Calculated properties

Task: estimate the r2SCAN result for NiSc5Si2 [Ima2].
Answer: mass density 3.67 g/cm3, E_hull (compound itself excluded from the hull) 26 meV/atom, E_coh per atom 4.90 eV per atom and density of states at the Fermi level 0.63 per eV per atom